- silver(I) sulfide (#224): DFT (r2SCAN) cell volume (6 atoms) 156.9 Å³, volume per atom 26.15 Å³
- Bi14RuO24 (I-4): DFT (r2SCAN) unit cell volume 1338 Å³, number of atoms in the cell 78, volume per atom 17.16 Å³
- Fe3SiO (#63): DFT (r2SCAN) volume of the unit cell 223.0 Å³, number of formula units Z 4
- CrAlF6 (R-3): DFT (PBEsol) unit-cell volume (hexagonal axes) 273.4 Å³, number of atoms in the cell 24, volume per atom 11.39 Å³
- diphosphorus pentaselenide (#14): PBE0 unit-cell volume 921.2 Å³, number of atoms in the cell 28
- GdZnGa (P63/mmc): DFT (r2SCAN) cell volume V (Z = 2) 122.8 Å³
- Ru4Co2V2Ta3TiCaSb7 (#160): DFT (PBEsol) unit cell volume (hexagonal axes, 60 atoms) 1150 Å³
- AuRb2Br3Cl (#38): DFT (r2SCAN) unit-cell volume (14 atoms) 511.1 Å³
- CuCNSe (#186): DFT (PBEsol) cell volume 153.8 Å³, number of formula units Z 2
- aluminium nitride (#225): rVV10 cell volume V (8 atoms) 68.68 Å³, volume per atom 8.586 Å³
- Au2ICl (Cmm2): r2SCAN+rVV10 unit cell volume 227.2 Å³, number of atoms in the cell 8
- Co12Mg2P7 (#174): DFT (r2SCAN) cell volume V 235.8 Å³, number of formula units Z 1